Calculated properties

Within PBEsol, Nb4V3Mn11 (P-3m1, no. 164) is found to have a rigidity modulus of 75 GPa and an E-modulus of 204 GPa.
Within mBEEF, substitutional Cd on the Zn site (site 1 of 6) in AgZn3InS5 (P1, no. 1) (site fraction 1/12) (remark: doubtful: it includes the strain energy of another functional's geometry) is found to have a substitutional energy of 0.35 eV.